Calculated properties

- ordered InAs<sub>0.2</sub>Sb<sub>0.8</sub> in No. 166, P = 2 GPa: TM D(E) averaged from about 0.2 eV below to about 0.2 eV above E<sub>F</sub> 0.607 states/eV per atom
- SrPdSe<sub>2</sub>O<sub>6</sub> in No. 15, evaluated at temperature T = 600 K: r2SCAN lattice thermal conductivity along the a axis 0.93 W m-1 K-1, b-axis lattice thermal conductivity 1.8 W m-1 K-1, lattice thermal conductivity κ<sub>l</sub> in the c direction 1.4 W m-1 K-1
- Pt<sub>4</sub>SrP<sub>6</sub> in No. 15: HSE06+SOC S<sub>undoped</sub>(600 K) -178 uV/K, S<sub>undoped</sub>(900 K) -143 uV/K
- TaNiBiO<sub>6</sub> in No. 102, evaluated at temperature T = 600 K: r2SCAN+U phonon thermal conductivity (κ<sub>ph</sub>) 4.0 W m-1 K-1, k<sub>L</sub> (no isotope scattering) 4.0 W m-1 K-1, κ<sub>ph</sub> with boundary scattering for 100 nm grains 3.1 W m-1 K-1, lattice thermal diffusivity 1.2 mm²/s, heat capacity at constant volume (C<sub>v</sub>) 3.22 MJ/(m³ K), heat-capacity-weighted phonon–phonon linewidth in per cent of frequency 4.2
- ditungsten boride in No. 141: r2SCAN bulk modulus B 342 GPa
- La<sub>3</sub>Sn<sub>7</sub>/α-Ga<sub>2</sub>O<sub>3</sub>(0001) stack: r2SCAN with HSE06 band edges (remark: this method failed its lab check) n-SBH 0.08 eV, p-SBH 4.55 eV
- Fr3CsAt4 in Im-3m: r2SCAN+D3(BJ)-ATM low-frequency dielectric constant 7.1
- Ir<sub>2</sub>CaP<sub>2</sub> in No. 154, evaluated at temperature T = 600 K: r2SCAN 3rd-order/2nd-order force ratio in percent for thermal displacements with classical statistics 23, percent 4-phonon contribution to τ⁻¹ of heat-carrying phonons 6, off-diagonal contribution to lattice thermal conductivity in percent 8
- TiW2NbO8 in Imm2: HSE06 (remark: doubtful: it includes the strain energy of another functional's geometry) E<sub>f</sub> -2.33 eV/atom
- Zn2SeS in R3m, interstitial H, in the growth that favours it most: r2SCAN with HSE06 band edges defect formation energy ΔH<sub>D</sub>,q (q = +1, E<sub>F</sub> = E<sub>V</sub>) 0.74 eV, defect formation energy ΔH<sub>D</sub>,q (q = -1, E<sub>F</sub> = E<sub>V</sub>) 4.06 eV
- Hg<sub>2</sub>Pb<sub>3</sub>MgTe<sub>6</sub> in No. 5: PBEsol E<sub>f</sub> -0.19 eV/atom
- GaNiRhMn in No. 216, (110) face, 4.2 Å thin film: PBEsol D(E) averaged from about 0.2 eV below to about 0.2 eV above E<sub>F</sub> 0.540 states/eV per atom, spin polarization P close to the Fermi level 8.92 %, highest spin moment of any atom 3.756 μB
- ZnLa<sub>2</sub>BaO<sub>5</sub> in No. 140, zinc vacancy, under the most favorable growth conditions for the defect: r2SCAN with HSE06 band edges (remark: further charges may be stable) energy of defect formation with the Fermi level at the gap centre 0.16 eV
- double perovskite CrSr<sub>2</sub>SbO<sub>6</sub> in No. 87: r2SCAN+U density 6.03 g/cm3
- Mg3Ga8Al3 in Immm: r2SCAN E<sub>f</sub> -0.04 eV/atom
- C<sub>2</sub>H<sub>4</sub>BrN<sub>3</sub> in No. 14: r2SCAN+rVV10 elastic tensor component C<sub>46</sub> 1.4 GPa
- UTl<sub>3</sub>Te<sub>4</sub> in No. 13: r2SCAN+rVV10 magnitude of the U spin magnetic moment with spin-orbit coupling 1.65 μB
- Sn<sub>4</sub>PdBa in No. 63: r2SCAN imaginary part of the dielectric constant due to interband transitions at 3 eV 10, imaginary part of the dielectric constant due to interband transitions at 5 eV 5.3
- Nd<sub>2</sub>ONBr in No. 156: r2SCAN electron density-of-states effective mass 0.81 m₀, effective density of states in the conduction band at 300 K 1.8e+19 per cm³, ΔE to next CB 1.62 eV, m<sub>h</sub>* 3.6 m₀, valence band DOS mass 13 m₀, VB effective density of states at 300 K 1.1e+21 per cm³
- ordered In<sub>0.5</sub>Al<sub>0.5</sub>N in No. 33, antisite aluminum on the indium sublattice, in equilibrium with the host's decomposition products: r2SCAN with HSE06 band edges defect formation energy ΔH<sub>D</sub>,q (q = 0, E<sub>F</sub> = E<sub>V</sub>) 0.40 eV
- GaCrTiC in No. 186: r2SCAN Cr quadrupolar coupling magnitude 3.07 MHz, highest Cr NQR frequency 1.72 MHz, electric field gradient V<sub>zz</sub> at Ga -13.9 ×10²¹ V/m², (V<sub>xx</sub> − V<sub>yy</sub>)/V<sub>zz</sub> at the Ga site 0.12, Ga quadrupolar coupling magnitude 57.3 MHz, highest Ga NQR frequency 28.7 MHz
- Ir<sub>5</sub>Ce<sub>2</sub>B<sub>2</sub> in No. 166: r2SCAN theoretical SOC-corrected band gap 0.00 eV
- Zn<sub>5</sub>Cr in No. 65: r2SCAN (remark: metallic, and in good metals electrons carry most of the heat) bulk/shear modulus ratio 2.14, longitudinal acoustic velocity 4.53 km s⁻¹, transverse speed of sound 2.43 km s⁻¹, Debye velocity 2.71 km s⁻¹, Debye temperature 334 K, minimal lattice thermal conductivity (k<sub>min</sub>) 0.89 W m-1 K-1
- SrGe<sub>2</sub>O<sub>5</sub> in No. 64: r2SCAN ΔE<sub>hull</sub> 19 meV/atom, E<sub>coh</sub> 5.21 eV/atom, density 5.68 g/cm3
- GaCs<sub>2</sub>H<sub>3</sub>P<sub>4</sub>O<sub>14</sub> in No. 14: r2SCAN ΔE<sub>hull</sub> 0.0 meV/atom, E<sub>coh</sub> 4.86 eV/atom, density 3.36 g/cm3
- CsCl-type RuTi, -3% [111] uniaxial strain: HSE06 frequency of the lowest Γ-point optical mode (negative values denote imaginary frequencies) 230.1 1/cm
- Mg<sub>2</sub>Rb<sub>2</sub>H<sub>4</sub>ClF in No. 139: PBEsol+D3(BJ)-ATM atomic volume 15.3 Å³ per atom
- alpha-copper(I) azide, geometry: r2SCAN: HLE17 theoretical smallest direct band-gap energy E<sub>g</sub>,dir 1.96 eV; vs measured: band gap = 4.17 eV
- BiInAu<sub>3</sub> in No. 156, biaxial ε<sub>∥</sub> = +2%, (0001) plane: WC atomic volume 23.2 Å³ per atom
- BaLa2In2O7 in P42/mnm: r2SCAN Ba 5p orbital occupancy per atom 5.9, band center ε_5p − E<sub>VBM</sub> of occupied Ba states -10.97 eV, La 5d orbital occupancy per atom 1.2, band center ε_5d − E<sub>VBM</sub> of occupied La states -2.11 eV, La 4f orbital occupancy per atom 0.2, band center ε_4f − E<sub>VBM</sub> of occupied La states -1.41 eV
- InRb<sub>3</sub>S<sub>3</sub> in No. 12: r2SCAN and r2SCAN+rVV10 low-frequency dielectric constant 6.9
- ZnBe<sub>2</sub>Se<sub>2</sub>Te in No. 119: GW (G0W0@r2SCAN) theoretical lowest direct bandgap 3.510 eV